Computed values

- ordered Mg$_{0.75}$Zn$_{0.25}$Te (No. 25): r2SCAN+rVV10 volume of the unit cell 256.2 Å³, number of atoms in the cell 8, volume per atom 32.02 Å³
- AgAlO2 (Pna21): r2SCAN+D3(BJ)-ATM unit-cell volume (Z = 4) 201.9 Å³
- GaInCu$_{2}$O$_{4}$ (No. 164): RPBE unit cell volume (8 atoms) 106.2 Å³
- GaInCu$_{2}$Pd$_{2}$ (No. 187): MACE-MPA-0 (machine-learned potential) conventional cell volume 91.16 Å³, number of formula units Z 1, volume per atom 15.19 Å³
- CoZr$_{6}$Se$_{2}$ (No. 189): r2SCAN conventional cell volume 174.2 Å³, number of formula units Z 1
- LuInTe2 (Cm): PET-OMAD-S (machine-learned potential) conventional cell volume 247.8 Å³, number of atoms in the cell 8
- Cd2In3GaGe2N8 (P1): r2SCAN unit cell volume (16 atoms) 220.3 Å³
- NbTi$_{3}$Si$_{2}$Ge$_{2}$ (No. 47): PET-OMAD-S (machine-learned potential) volume of the unit cell (8 atoms) 121.5 Å³
- RhYP (No. 187): PBEsol volume of the unit cell 54.12 Å³, number of atoms in the cell 3
- B2 AlIr: CHGNet 0.3.0 (machine-learned potential) cell volume V 27.45 Å³, number of formula units Z 1, volume per atom 13.72 Å³
- Co3Ni4 (I4/mmm): PET-OMat-S (machine-learned potential) unit cell volume (14 atoms) 151.0 Å³
- ordered Hf$_{0.5}$Ti$_{0.5}$Ge (No. 11): PET-MAD-S 1.6 (machine-learned potential) cell volume V 137.3 Å³, number of atoms in the cell 8, volume per atom 17.16 Å³